DFT results

Formula & Space group & Case & Method & Remark & Energy of formation [eV] \\
\hline
Au$_6$Si & P4/mmm & neutral missing gold atom (site 2 of 3), 28-atom cell, Si-rich & DFT (PBEsol) & - & 0.52 \\
WMo$_5$Ir$_4$Pt$_2$ & Pmm2 & neutral missing molybdenum atom (site 1 of 5), 48-atom cell, from the pure elements & HSE06 hybrid DFT & doubtful: it includes the strain energy of another functional's geometry & 3.11 \\
CdAl$_2$S$_3$Se & P1 & neutral sulfur-on-selenium antisite, 35-atom cell, from the pure elements & r2SCAN+rVV10 & - & -0.47 \\
Nb$_2$CSb & R$\bar{3}$m & neutral missing niobium atom, 28-atom cell, from the pure elements & DFT (PBEsol) & - & 2.55 \\
TiPt$_2$S$_2$Se$_4$ & P$\bar{3}$m1 & neutral missing sulfur atom, 36-atom cell, from the pure elements & r2SCAN+D3(BJ) & - & 2.69 \\
ordered TiCl$_{1.5}$I$_{1.5}$ & Amm2 & neutral chlorine-on-iodine antisite (site 1 of 2), 32-atom cell, from the pure elements & r2SCAN+D3(BJ) & - & -0.99 \\
Hf$_3$Ir$_2$Au$_3$ & P$\bar{6}$2m & neutral hafnium-on-iridium antisite, 24-atom cell, from the pure elements & SevenNet-l3i5 (machine-learned potential) & - & 2.30 \\
Ba$_3$Fe$_2$SnO$_9$ & P4/mmm & neutral missing oxygen atom (site 4 of 4), 30-atom cell, from the pure elements & r2SCAN meta-GGA & - & 0.84 \\
NbRu$_2$Fe & P4/mmm & neutral missing niobium atom, 32-atom cell, from the pure elements & DFT-LDA & - & 3.07 \\
fluorite-type AuGa$_2$ & - & neutral missing gallium atom, Ga-rich & r2SCAN meta-GGA & - & 0.91 \\
SmIr$_2$Ge$_2$ & P4/nmm & neutral missing iridium atom, site 2c at 0.25 0.25 0.63, Ir-rich & r2SCAN meta-GGA & - & 1.47 \\
BaRuO$_4$ & P2$_1$/c & neutral missing ruthenium atom, Ru-rich & r2SCAN meta-GGA & - & 5.49 \\
Hf3MoC2Si2 & P3m1 & neutral C vacancy (next to 6 Hf), 32-atom cell, from the pure elements & r2SCAN+D3(BJ)+SOC & doubtful: it includes the strain energy of another functional's geometry & 3.46 \\
chalcopyrite In$_{0.5}$Ga$_{0.5}$P & - & neutral missing gallium atom, Ga-rich & r2SCAN meta-GGA & ends as P on Ga's site beside a vacancy of P & 4.13 \\
Cu2CdSiTeSe3 & Cm & neutral Te vacancy, Te-rich & r2SCAN meta-GGA & - & 2.14 \\
Y$_3$Co$_2$Ge$_3$ & Cmcm & neutral missing germanium atom, site 8f at 0 0.12 0.04, Ge-rich & r2SCAN meta-GGA & - & 2.83 \\
ordered AgTe$_{0.5}$S$_{0.5}$ & Pc & neutral missing silver atom (next to 3 Ag, 1 S and 2 Te), 32-atom cell, from the pure elements & r2SCAN+SOC & doubtful: it includes the strain energy of another functional's geometry & 0.47 \\
Ba3Sc2O6 & I4/mmm & neutral Sc vacancy, Sc-rich & r2SCAN meta-GGA & - & 12.16 \\
YSc$_5$S$_6$ & C2/m & neutral missing scandium atom (site 1 of 3), 36-atom cell, from the pure elements & r2SCAN meta-GGA & - & 0.89 \\
BaFe2C2 & I4/mmm & neutral Ba vacancy, 25-atom cell, from the pure elements & MACE-MPA-0 (machine-learned potential) & - & 0.90 \\
Ti$_3$AsN & Cmcm & neutral missing arsenic atom, 30-atom cell, from the pure elements & DFT (PBEsol) & - & 3.63 \\
Cd4Zn2S3Te3 & P1 & neutral Cd vacancy (site 2 of 4), 24-atom cell, from the pure elements & DFT-LDA & doubtful: it includes the strain energy of another functional's geometry & 2.45 \\
TaW2MoSi8 & C2/m & neutral C interstitial, 36-atom cell, from the pure elements & r2SCAN+SOC & doubtful: it includes the strain energy of another functional's geometry & 3.96 \\
Sr2IrO4 & I41/acd & neutral Ir vacancy, Ir-rich & r2SCAN meta-GGA & - & 1.30 \\